First-principles data

NbTiO<sub>4</sub> (No. 65) by PET-MAD-S 1.6 (machine-learned potential) => volume of the unit cell 133.1 Å³, number of atoms in the cell 12
Sr<sub>4</sub>Ba<sub>3</sub>O<sub>7</sub> (No. 166) by r²SCAN => volume of the unit cell (hexagonal axes) 792.1 Å³, number of atoms in the cell 42, volume per atom 18.86 Å³
PtIrPd<sub>2</sub>Ge<sub>4</sub> (No. 6) by optB88-vdW => volume of the unit cell 133.4 Å³, number of formula units Z 1
Gd3YFe4O12 (Pm) by PBE+U => volume of the unit cell (Z = 1) 235.6 Å³
Co<sub>17</sub>Fe<sub>2</sub>La<sub>5</sub> (No. 166) by GGA-PBE => volume of the unit cell (hexagonal axes) 1085 Å³, number of formula units Z 3
Cs2Ba8Pt3Au7 (Amm2) by GGA-PBE => volume of the unit cell (40 atoms) 1384 Å³
Mo<sub>3</sub>Nb<sub>2</sub>Si (No. 65) by vdW-DF3-opt1 => volume of the unit cell 187.5 Å³, number of formula units Z 2, volume per atom 15.63 Å³
9R-BaSiO<sub>3</sub> by r²SCAN => volume of the unit cell (hexagonal axes, Z = 9) 533.0 Å³
InSc<sub>2</sub>YN<sub>4</sub> (No. 12) by GGA-PBEsol => volume of the unit cell 197.1 Å³, number of formula units Z 2
MnNi<sub>3</sub>O<sub>4</sub> (No. 221) by r2SCAN+U => volume of the unit cell 76.88 Å³, number of atoms in the cell 8, volume per atom 9.610 Å³
Ir<sub>3</sub>Ag<sub>2</sub>O<sub>8</sub> (No. 12) by r²SCAN => volume of the unit cell 340.3 Å³, number of atoms in the cell 26
Pb2SnZnS4 (P4/mmm) by GGA-PBEsol => volume of the unit cell 186.3 Å³, number of atoms in the cell 8, volume per atom 23.28 Å³